chalcopyrite-type CuPN2, self-trapped electron
functional: r²SCAN
remark: no self-trapped carrier was found
self-trapping energy: 0.00 eV

CuCo2(PO4)2 (P-1), at 300 K
functional: r2SCAN+U
cubic force at classical thermal amplitudes (% of harmonic): 14
four-phonon percentage of the total scattering rate of heat-carrying phonons: 6
percentage of lattice thermal conductivity from wave-like tunnelling: 3